[DFT (r2SCAN)] V5Cr (P4/mmm, no. 123): conventional cell volume = 77.32 Å³, number of formula units Z = 1
[DFT (r2SCAN)] Ba3Ca2O5 (R-3m): conventional cell volume (hexagonal axes) = 1084 Å³, number of atoms in the cell = 60
[r2SCAN+rVV10] Rb3Bi3UTe8 (R-3m): conventional cell volume (hexagonal axes, Z = 3) = 1816 Å³
[MACE-MPA-0 (machine-learned potential)] ZnCdHg2SeTe3 (Pmm2, no. 25): conventional cell volume = 267.1 Å³, number of atoms in the cell = 8